Formula	Symmetry	Method	Remark	Total magnetic moment per formula unit [μB]
YFe4B	P6/mmm	r2SCAN	-	8.39
VGeO<sub>4</sub>	I-4, No. 82	PBEsol	-	1.00
RhSbAs	P2<sub>1</sub>/c, No. 14	r2SCAN+rVV10	-	0.00
CrC	Fm-3m	r2SCAN+SOC	other calculations of this phase find no net moment	1.87
CuMoFe2Pt4	P4/mmm	r2SCAN	another spin order may be lower	7.36
CsKFe<sub>4</sub>O<sub>7</sub>	P6<sub>3</sub>mc, No. 186	r2SCAN	-	0.00
Ir<sub>5</sub>Co	P4/mmm, No. 123	r2SCAN	another spin order may be lower	2.00
La<sub>2</sub>Th<sub>4</sub>Pb<sub>2</sub>C	I4/mmm, No. 139	r2SCAN+rVV10	the magnetic order is undecided	1.38
SrCaBN2F	Pnma	r2SCAN	-	0.00
K<sub>11</sub>Pt<sub>4</sub>(HSO<sub>3</sub>)<sub>4</sub>(SO<sub>3</sub>)<sub>4</sub>Br<sub>2</sub>Cl<sub>7</sub>	P1, No. 1	r2SCAN	-	0.00
LiGaSiO<sub>4</sub>	Fdd2, No. 43	r2SCAN	-	0.00
Ba<sub>6</sub>Zn<sub>5</sub>Al<sub>2</sub>Si<sub>7</sub>	P3m1, No. 156	r2SCAN	-	0.00
LiAgF<sub>4</sub>	I-4, No. 82	r2SCAN	-	0.00
Mn<sub>3</sub>Pt<sub>12</sub>Au	P4/mmm, No. 123	r2SCAN	-	0.00
HfGeF<sub>8</sub>	P2<sub>1</sub>/c, No. 14	r2SCAN+rVV10	-	0.00
Ru3S5F2	Pca21	r2SCAN+rVV10	the magnetic order is undecided	0.00